DFT results

Within r2SCAN, harmonic, at constant volume, FeCo4Ga (space group C2/m) is found to have a harmonic heat capacity CV at 298 K (r2SCAN) of 136.8 J/(mol K).
Hf2CBi (space group P63/mmc) was studied in r2SCAN, harmonic, at constant volume, where its harmonic heat capacity CV at 298 K (r2SCAN) equals 87.6 J/(mol K).
MoTe2 (space group P21/m) was studied in r2SCAN+rVV10, harmonic, at constant volume, where its harmonic heat capacity CV at 298 K (r2SCAN) equals 71.1 J/(mol K).
Within r2SCAN, harmonic, at constant volume, Zr3AlC2 MAX phase is found to have a harmonic heat capacity CV at 298 K (r2SCAN) of 120.6 J/(mol K).